Task: estimate the r2SCAN+D3(BJ)-ATM result for RbCdInBr6 in P312.
Answer: lowest zone-center optical phonon frequency (negative if imaginary) 34.21 1/cm, ⟨ε$_{∞}$⟩ 3.092, orientationally averaged refractive index in the long-wavelength limit 1.758 and extraordinary minus ordinary refractive index -0.136